Computed values

Crystal & Space group & Functional & Remark & Result \\
\hline
Zn$_{2}$SnSiP$_{4}$ & I-4, No. 82 & DFT (r2SCAN) & - & electron Frohlich coupling 0.207; electron polaron binding 9.1 meV; electron polaron mass 0.44 m_e; hole Frohlich coupling 0.209; hole polaron binding 9.2 meV; mean longitudinal polar phonon 44 meV \\
KYNb$_{2}$O$_{6}$ & I-42m, No. 121 & LAK & - & density of states within about 0.2 eV of the Fermi level 0.393 states/eV per atom \\
Ga$_{3}$P$_{2}$As & I-4m2, No. 119 & DFT (r2SCAN) & - & lowest optical phonon at the zone centre (negative if imaginary) 82.17 cm⁻¹ \\
TiWN3 & Cmcm & DFT (r2SCAN) & - & density 8.22 g/cm³; cohesive energy 6.35 eV/atom; states at Fermi level 0.13 per eV per atom \\
rock-salt BaSe & Fm-3m & DFT (r2SCAN) & - & elastic constant C11 88.1 GPa; elastic constant C12 14.1 GPa; elastic constant C13 14.1 GPa; elastic constant C33 88.1 GPa; elastic constant C44 16.5 GPa; elastic constant C66 16.5 GPa \\
Be$_{3}$Ga$_{2}$Si$_{6}$O$_{18}$ & P6/mcc, No. 192 & DFT (r2SCAN) & with most of the surface rearranged & mean surface energy of the equilibrium shape 1.62 J/m²; share of the equilibrium shape on its main form of face 55 %; elongation of the equilibrium shape 1; formation energy of a 5 nm particle -2.700 eV per atom \\
La2OS2 & Ibam & r²SCAN shifted to the HSE06 gap & - & refractive index at 589 nm (along a) 2.47; refractive index at 589 nm (along b) 2.58; refractive index at 589 nm (along c) 2.49 \\
RhSbSe & P2$_{1}$3, No. 198 & DFT (r2SCAN) & - & shear modulus 75 GPa; Young's modulus 187 GPa \\